First-principles data

r²SCAN run on Ti2W5Tc [P4/mmm] finished: volume of the conventional unit cell = 124.9 Å³, number of formula units Z = 1
LDA run on Cs3RbN6Cl2 [P4] finished: unit cell volume = 273.9 Å³, number of atoms in the cell = 12
PBE+U run on CrMn2O6Tl [P2_1/c] finished: unit cell volume (Z = 2) = 248.2 Å³
r²SCAN run on ScPdSi [P-62m] finished: volume of the conventional unit cell = 147.1 Å³, number of formula units Z = 3
PET-MAD-S 1.6 (machine-learned potential) run on As2La3S [P-3m1] finished: conventional cell volume (6 atoms) = 168.2 Å³
GGA-PBEsol run on LiHTe [P21/m] finished: volume of the conventional unit cell (Z = 2) = 112.5 Å³
r²SCANh run on wurtzite aluminium nitride finished: unit-cell volume (4 atoms) = 41.27 Å³
r²SCAN run on AlNiZnZr [F-43m] finished: unit cell volume (16 atoms) = 240.2 Å³
r²SCAN run on O3PbRe [Pm-3m] finished: cell volume V = 64.00 Å³, number of formula units Z = 1
PET-OMat-S (machine-learned potential) run on CaPdZn4 [Cmmm] finished: unit cell volume (12 atoms) = 213.9 Å³, volume per atom = 17.82 Å³
r²SCAN+D4 run on BaHgS2 [Pmc2_1] finished: unit cell volume = 448.6 Å³, number of formula units Z = 4
rSCAN run on ordered In0.5Al0.5P [P3m1] finished: cell volume V (4 atoms) = 91.74 Å³
GGA-PBEsol run on InGa2AlAs4 [Cm] finished: unit cell volume = 385.1 Å³, number of formula units Z = 2
PET-OMAD-S (machine-learned potential) run on C4Cr4Mo2NbZr [I4mm] finished: unit cell volume (Z = 2) = 271.0 Å³
r²SCAN+rVV10 run on MgPdTe [F-43m] finished: cell volume = 254.3 Å³, number of atoms in the cell = 12
r²SCAN run on O12Si5Zn2 [P2_1] finished: unit cell volume (Z = 2) = 514.9 Å³
LAK run on KMgP [P6_3/mmc] finished: conventional cell volume (Z = 2) = 163.0 Å³, volume per atom = 27.17 Å³
r²SCAN+rVV10 run on C12H10N4O3 [P-1] finished: cell volume (Z = 2) = 541.1 Å³
r²SCAN run on FeTa3 [Cmcm] finished: volume of the conventional unit cell = 255.5 Å³, number of atoms in the cell = 16
r²SCAN run on ScTa3 [P6_3/mmc] finished: volume of the conventional unit cell = 157.4 Å³, number of atoms in the cell = 8, volume per atom = 19.68 Å³
GGA-PBE run on MgCu2-type BaPt2 finished: cell volume (Z = 8) = 519.6 Å³
GGA-PBEsol run on ordered Ge1.5Si1.5N4 [R3] finished: unit cell volume (hexagonal axes) = 443.0 Å³, number of atoms in the cell = 42, volume per atom = 10.55 Å³
PET-OMat-S (machine-learned potential) run on AgAuBaMg2 [I4mm] finished: cell volume (Z = 2) = 265.7 Å³
r²SCAN+rVV10+SOC run on ordered Ba0.5Sr0.5Tl2S2 [P2/m] finished: volume of the unit cell = 296.0 Å³, number of atoms in the cell = 10